formula; space group; case; method; result
Al17O21N3; No. 1; -; r2SCAN; "elastic constant (C11) 451 GPa; elastic constant (C12) 164 GPa; elastic constant (C13) 69.4 GPa; elastic constant (C22) 337 GPa; elastic constant (C23) 170 GPa; elastic constant (C33) 411 GPa"
SrMg2Ge2; No. 139; -; r2SCAN; "nearest neighbours (Ge–Ge) 2.59 Å; nearest neighbours (Mg–Ge) 2.75 Å; nearest neighbours (Sr–Ge) 3.45 Å"
Bi5O7F; No. 12; -; r²SCAN+rVV10; "calculated least direct gap 2.80 eV; calculated band gap with spin-orbit coupling 2.44 eV"
Pd9Si2; Pnma; (010) surface; r2SCAN; work function 4.64 eV
AlB2-type molybdenum diboride; -; -; r2SCAN; mean interband ε2 from 800 to 2500 nm 47
Zr4GaC3; P63/mmc; -; r2SCAN; "mean Bader basin volume (Zr) 12.7 Å³; mean Bader basin volume (Ga) 25.4 Å³; mean Bader basin volume (C) 14.8 Å³"
Na3InS3; C2/c; -; r²SCAN+rVV10; bulk modulus 29 GPa
Sr2Mg2Zn3; No. 12; -; r2SCAN; volume 25.3 Å³/atom
MnMoBO4; No. 62; -; r²SCAN+U; net magnetic moment 0.00 μB/atom
Ba2ZnS3; No. 62; -; r²SCAN+rVV10; "elastic constant (C44) 28.1 GPa; elastic constant (C55) 30.3 GPa; elastic constant (C66) 36.1 GPa"
BiMgO3; No. 146; -; r2SCAN; "electron mass (in the ab plane) 1.9 m_e; electron mass (along c) 1.0 m_e"
Mn2IrAl; No. 123; -; r2SCAN; bulk modulus 152 GPa